DFT-r2SCAN gives a neutral C interstitial in Tc2P3 [C2/m] (30-atom cell) a maximum displacement of a host atom from its unrelaxed position of 0.501 Å.